Computed values

We ran r2SCAN+rVV10 on the MoP(10-11)/TiC(100) interface and found that its ideal work of separation is 3.20 J/m^2, its shortest nearest-neighbour distance across the interface is 1.97 Å and its contact potential across the interface is -0.130 eV.